{"compound": "cubic Laves phase Ir2La", "method": "rVV10", "cell volume V [Å³]": 479.3, "number of formula units Z": 8, "volume per atom [Å³]": 19.97}
{"compound": "V2RuO6", "space_group": "P2_1", "method": "r2SCAN+U", "cell volume V [Å³]": 362.2, "number of formula units Z": 4}
{"compound": "silver fluoride", "space_group": "P-6m2", "method": "DFT-r2SCAN", "cell volume V [Å³]": 28.36, "number of formula units Z": 1}
{"compound": "BiY2Sb", "space_group": "R-3m", "method": "r2SCAN+rVV10", "cell volume V (hexagonal axes) [Å³]": 364.0, "number of formula units Z": 3}
{"compound": "Gd4C2Cl5", "space_group": "Immm", "method": "DFT-r2SCAN", "cell volume V [Å³]": 483.6, "number of atoms in the cell": 22}
{"compound": "HgSnBi2", "space_group": "I-42d", "method": "PET-OMat-S (machine-learned potential)", "cell volume V [Å³]": 644.4, "number of formula units Z": 4}
{"compound": "In2Zn3", "space_group": "R-3m", "method": "PET-OMat-S (machine-learned potential)", "cell volume V (hexagonal axes) [Å³]": 321.5, "number of atoms in the cell": 15}
{"compound": "Ti3S4Se2", "space_group": "P3m1", "method": "rVV10", "cell volume V [Å³]": 185.1, "number of atoms in the cell": 9}
{"compound": "WZrSe5", "space_group": "I4mm", "method": "GFN1-xTB (tight binding)", "cell volume V [Å³]": 554.0, "number of formula units Z": 2, "volume per atom [Å³]": 39.57}
{"compound": "strontium", "space_group": "Fm-3m", "method": "PET-OMAD-S (machine-learned potential)", "cell volume V [Å³]": 207.9, "number of atoms in the cell": 4}
{"compound": "AlFe2S2", "space_group": "I4/mmm", "method": "DFT-PBEsol", "cell volume V [Å³]": 151.6, "number of formula units Z": 2}
{"compound": "TiHgCu2Se4", "space_group": "I-42m", "method": "DFT-HSE06", "cell volume V (16 atoms) [Å³]": 379.2}
{"compound": "V2BiGdO8", "space_group": "I-4m2", "method": "MACE-MPA-0 (machine-learned potential)", "cell volume V [Å³]": 350.4, "number of formula units Z": 2}
{"compound": "AgTmKO2", "space_group": "Pc", "method": "DFT-r2SCAN", "cell volume V (Z = 16) [Å³]": 1282}
{"compound": "Ga3P2Sb", "space_group": "P-4m2", "method": "DFT-r2SCAN", "cell volume V (12 atoms) [Å³]": 274.5, "volume per atom [Å³]": 22.88}
{"compound": "Ca4PI5", "space_group": "I4/mmm", "method": "PBE+D3(BJ)", "cell volume V [Å³]": 771.1, "number of formula units Z": 2}
{"compound": "L12 Pd3La", "method": "r2SCAN+rVV10", "cell volume V [Å³]": 72.92, "number of formula units Z": 1, "volume per atom [Å³]": 18.23}
{"compound": "AlBe2PSe2", "space_group": "P6_3mc", "method": "DFT-HSE06", "cell volume V (36 atoms) [Å³]": 658.8}
{"compound": "CsAuHgTe2", "space_group": "Cmme", "method": "r2SCAN+D3(BJ)-ATM", "cell volume V (Z = 4) [Å³]": 735.7}
{"compound": "Hf2S", "space_group": "P63/mmc", "method": "SOGGA", "cell volume V (6 atoms) [Å³]": 111.9}
{"compound": "PdSrO3", "space_group": "Cmcm", "method": "DFT-r2SCAN", "cell volume V [Å³]": 245.2, "number of formula units Z": 4}
{"compound": "Cs9Rb10InN60", "space_group": "P1", "method": "r2SCAN+rVV10", "cell volume V [Å³]": 1534, "number of atoms in the cell": 80, "volume per atom [Å³]": 19.17}
{"compound": "CaLaAl4", "space_group": "F-43m", "method": "r2SCAN+SOC", "cell volume V [Å³]": 523.8, "number of atoms in the cell": 24, "volume per atom [Å³]": 21.82}
{"compound": "Nb2TaC3", "space_group": "Immm", "method": "DFT (LDA)", "cell volume V (Z = 2) [Å³]": 130.2, "volume per atom [Å³]": 10.85}
{"compound": "Cu2Ti3Hf", "space_group": "P4mm", "method": "DFT (LDA)", "cell volume V [Å³]": 90.67, "number of formula units Z": 1, "volume per atom [Å³]": 15.11}
{"compound": "Ag3NiTi8", "space_group": "P4/mmm", "method": "DFT-r2SCAN", "cell volume V [Å³]": 197.3, "number of formula units Z": 1, "volume per atom [Å³]": 16.44}
{"compound": "Zr2PbSiO8", "space_group": "I-4m2", "method": "DFT-PBE", "cell volume V (24 atoms) [Å³]": 310.1}
{"compound": "ordered GaSb0.75As0.25", "space_group": "P-43m", "method": "r2SCAN+rVV10", "cell volume V [Å³]": 215.2, "number of atoms in the cell": 8}
{"compound": "potassium hydride", "space_group": "Fm-3m", "method": "DFT-r2SCAN", "cell volume V [Å³]": 181.3, "number of formula units Z": 4}
{"compound": "TiAlSiN", "space_group": "P6_3mc", "method": "MACE-MPA-0 (machine-learned potential)", "remark": "doubtful: it relaxed to a cell whose proportions differ from the given one's by over 8%", "cell volume V [Å³]": 97.28, "number of atoms in the cell": 8}
{"compound": "BaNi2AsBi", "space_group": "I4mm", "method": "MACE-MPA-0 (machine-learned potential)", "cell volume V [Å³]": 229.7, "number of atoms in the cell": 10}
{"compound": "kalsilite (AlKSiO4)", "space_group": "P6_3", "method": "DFT-HSE06", "cell volume V [Å³]": 204.0, "number of formula units Z": 2}